Simulation summary

| Formula | Symmetry | System | Functional | Result |
|---|---|---|---|---|
| BaZr0.7Si0.3(PO4)2 | C2/m, no. 12 | random alloy | HSE | bandgap to the lowest conduction state at the zone-edge wave vector (1, 0, 0) 6.19 eV; Ec(k ≈ (0.28, 0, −0.18)) − E_VBM 6.21 eV; Ec(k ≈ (0.98, 0, −0.36)) − E_VBM 6.28 eV |
| Sc2B3C2 | Cmmm, no. 65 | - | r²SCAN | R(450 nm) 32 %; R(550 nm) 35 %; R(633 nm) 39 %; R(650 nm) 39 % |
| Sc2AsSb | R-3m, no. 166 | +1.5% biaxial strain in the (10-10) plane | HSE | calculated band-gap energy 0.00 eV |
| VNi6Zn | P4/mmm, no. 123 | - | r²SCAN | vanadium 3d density of states at the Fermi energy per eV per vanadium atom 0.36; nickel 3d density of states at the Fermi energy per eV per nickel atom 0.68; zinc 3d density of states at the Fermi energy per eV per zinc atom 0.008 |